Simulation summary

With r²SCAN+rVV10, we obtain for C4H5AgN2 [No. 14] an average partial charge on silver by Bader partitioning of 0.51 e, an average partial charge on carbon by Bader partitioning of 0.45 e, an average partial charge on nitrogen by Bader partitioning of -1.29 e and an average partial charge on hydrogen by Bader partitioning of 0.06 e. Calculations on ZrNiIn [P-62m] with DFT (r2SCAN) yield an average partial charge on zirconium by Bader partitioning of 1.50 e, an average partial charge on nickel by Bader partitioning of -1.18 e and an average partial charge on indium by Bader partitioning of -0.32 e. Calculations on NbVW [No. 74] with DFT (r2SCAN) yield an average partial charge on niobium by Bader partitioning of 0.85 e, an average partial charge on vanadium by Bader partitioning of 0.40 e and an average partial charge on tungsten by Bader partitioning of -1.25 e. Calculations on wurtz-stannite Li2CdGeO4 with DFT (r2SCAN) yield an average partial charge on lithium by Bader partitioning of 0.90 e, an average partial charge on cadmium by Bader partitioning of 1.26 e, an average partial charge on germanium by Bader partitioning of 2.41 e and an average partial charge on oxygen by Bader partitioning of -1.37 e. Calculations on RbNaGe2As2 [No. 156] with r²SCAN+rVV10 yield an average partial charge on rubidium by Bader partitioning of 0.71 e, an average partial charge on sodium by Bader partitioning of 0.83 e, an average partial charge on germanium by Bader partitioning of 0.02 e and an average partial charge on arsenic by Bader partitioning of -0.79 e. Calculations on SrCeV2O8 [No. 119] with DFT (r2SCAN) yield an average partial charge on strontium by Bader partitioning of 1.66 e, an average partial charge on cerium by Bader partitioning of 2.49 e, an average partial charge on vanadium by Bader partitioning of 2.25 e and an average partial charge on oxygen by Bader partitioning of -1.08 e. With DFT (r2SCAN), we obtain for Sc4BBr2Cl3 [No. 12] an average partial charge on scandium by Bader partitioning of 1.61 e, an average partial charge on boron by Bader partitioning of -2.48 e, an average partial charge on bromine by Bader partitioning of -0.77 e and an average partial charge on chlorine by Bader partitioning of -0.80 e. Calculations on Ta5Mo4Cr [No. 123] with DFT (r2SCAN) yield an average partial charge on tantalum by Bader partitioning of 0.51 e, an average partial charge on molybdenum by Bader partitioning of -0.58 e and an average partial charge on chromium by Bader partitioning of -0.24 e. Calculations on NaAg2Bi3Se6 [C2/m] with r²SCAN+rVV10 yield an average partial charge on sodium by Bader partitioning of 0.85 e, an average partial charge on silver by Bader partitioning of 0.41 e, an average partial charge on bismuth by Bader partitioning of 1.13 e and an average partial charge on selenium by Bader partitioning of -0.84 e. Calculations on Ag2Au5 [No. 15] with DFT (r2SCAN) yield an average partial charge on silver by Bader partitioning of 0.27 e and an average partial charge on gold by Bader partitioning of -0.11 e. With DFT (r2SCAN), we obtain for Pt4Cu4Au5 [No. 87] an average partial charge on platinum by Bader partitioning of -0.22 e, an average partial charge on copper by Bader partitioning of 0.42 e and an average partial charge on gold by Bader partitioning of -0.16 e. Calculations on CaTi4(AsO4)6 [No. 148] with DFT (r2SCAN) yield an average partial charge on calcium by Bader partitioning of 1.69 e, an average partial charge on titanium by Bader partitioning of 2.44 e, an average partial charge on arsenic by Bader partitioning of 2.91 e and an average partial charge on oxygen by Bader partitioning of -1.21 e. Calculations on K3Ce2AcSe6 [No. 12] with r²SCAN+rVV10 yield an average partial charge on potassium by Bader partitioning of 0.80 e, an average partial charge on cerium by Bader partitioning of 1.82 e, an average partial charge on actinium by Bader partitioning of 1.99 e and an average partial charge on selenium by Bader partitioning of -1.34 e. Calculations on Sc2RuZn3 [No. 166] with DFT (r2SCAN) yield an average partial charge on scandium by Bader partitioning of 1.49 e, an average partial charge on ruthenium by Bader partitioning of -1.49 e and an average partial charge on zinc by Bader partitioning of -0.50 e. Calculations on PbFeBrCl4 [No. 2] with r²SCAN+U+rVV10 yield an average partial charge on lead by Bader partitioning of 1.30 e, an average partial charge on iron by Bader partitioning of 1.62 e, an average partial charge on bromine by Bader partitioning of -0.53 e and an average partial charge on chlorine by Bader partitioning of -0.60 e. With DFT (r2SCAN), we obtain for ScCrRu4Ga2 [No. 123] an average partial charge on scandium by Bader partitioning of 1.51 e, an average partial charge on chromium by Bader partitioning of 0.88 e, an average partial charge on ruthenium by Bader partitioning of -0.75 e and an average partial charge on gallium by Bader partitioning of 0.30 e. Calculations on alpha-La(IO3)3 with DFT (r2SCAN) yield an average partial charge on lanthanum by Bader partitioning of 2.33 e, an average partial charge on iodine by Bader partitioning of 2.71 e and an average partial charge on oxygen by Bader partitioning of -1.16 e. With DFT (r2SCAN), we obtain for double perovskite Pb2MgTeO6 [No. 148] an average partial charge on lead by Bader partitioning of 1.44 e, an average partial charge on magnesium by Bader partitioning of 1.78 e, an average partial charge on tellurium by Bader partitioning of 3.45 e and an average partial charge on oxygen by Bader partitioning of -1.35 e. Calculations on NiIr5 [No. 65] with DFT (r2SCAN) yield an average partial charge on nickel by Bader partitioning of 0.38 e and an average partial charge on iridium by Bader partitioning of -0.08 e. With DFT (r2SCAN), we obtain for SrPd5P2 [No. 71] an average partial charge on strontium by Bader partitioning of 1.44 e, an average partial charge on palladium by Bader partitioning of -0.20 e and an average partial charge on phosphorus by Bader partitioning of -0.23 e. With r²SCAN+U, we obtain for NaYPuCl6 [P-31c] an average partial charge on sodium by Bader partitioning of 0.89 e, an average partial charge on yttrium by Bader partitioning of 2.18 e, an average partial charge on plutonium by Bader partitioning of 1.64 e and an average partial charge on chlorine by Bader partitioning of -0.78 e. With r²SCAN+rVV10, we obtain for C9H13ClN2O2 [No. 2] an average partial charge on carbon by Bader partitioning of 0.16 e, an average partial charge on hydrogen by Bader partitioning of 0.35 e, an average partial charge on oxygen by Bader partitioning of -1.25 e, an average partial charge on nitrogen by Bader partitioning of -1.35 e and an average partial charge on chlorine by Bader partitioning of -0.76 e. Calculations on BaPd2Au3 [P6/mmm] with DFT (r2SCAN) yield an average partial charge on barium by Bader partitioning of 1.36 e, an average partial charge on palladium by Bader partitioning of -0.19 e and an average partial charge on gold by Bader partitioning of -0.33 e. With DFT (r2SCAN), we obtain for KBi3O4Br2 [No. 38] an average partial charge on potassium by Bader partitioning of 0.84 e, an average partial charge on bismuth by Bader partitioning of 1.87 e, an average partial charge on oxygen by Bader partitioning of -1.24 e and an average partial charge on bromine by Bader partitioning of -0.75 e. With r²SCAN+rVV10, we obtain for C7H12Cl3CuNO [No. 2] an average partial charge on nitrogen by Bader partitioning of -1.36 e, an average partial charge on hydrogen by Bader partitioning of 0.21 e, an average partial charge on copper by Bader partitioning of 1.06 e, an average partial charge on carbon by Bader partitioning of 0.13 e, an average partial charge on oxygen by Bader partitioning of -1.20 e and an average partial charge on chlorine by Bader partitioning of -0.64 e. Calculations on Mg2Si5N8 [No. 9] with DFT (r2SCAN) yield an average partial charge on magnesium by Bader partitioning of 1.72 e, an average partial charge on silicon by Bader partitioning of 3.19 e and an average partial charge on nitrogen by Bader partitioning of -2.43 e. With r²SCAN+U, we obtain for PbCuF4 [No. 140] an average partial charge on lead by Bader partitioning of 1.65 e, an average partial charge on copper by Bader partitioning of 1.40 e and an average partial charge on fluorine by Bader partitioning of -0.76 e. Calculations on Ni3Pt2 [No. 6] with DFT (r2SCAN) yield an average partial charge on nickel by Bader partitioning of 0.27 e and an average partial charge on platinum by Bader partitioning of -0.40 e. With DFT (r2SCAN), we obtain for Nb6MnAs2 [No. 189] an average partial charge on niobium by Bader partitioning of 0.67 e, an average partial charge on manganese by Bader partitioning of -1.07 e and an average partial charge on arsenic by Bader partitioning of -1.47 e. With DFT (r2SCAN), we obtain for EuPdPt [No. 74] an average partial charge on europium by Bader partitioning of 1.31 e, an average partial charge on palladium by Bader partitioning of -0.47 e and an average partial charge on platinum by Bader partitioning of -0.84 e. Calculations on Ag4Au3 [C2/m] with DFT (r2SCAN) yield an average partial charge on silver by Bader partitioning of 0.15 e and an average partial charge on gold by Bader partitioning of -0.19 e. Calculations on CsBaCrO4 [No. 11] with r²SCAN+U yield an average partial charge on cesium by Bader partitioning of 0.88 e, an average partial charge on barium by Bader partitioning of 1.61 e, an average partial charge on chromium by Bader partitioning of 2.03 e and an average partial charge on oxygen by Bader partitioning of -1.13 e.